Sr2YAlTe5 in Cmc21, Si on Al's site, in the growth that favours it most; r2SCAN+rVV10 with HSE06 band edges; defect formation energy E^f for a mid-gap Fermi level 0.59 eV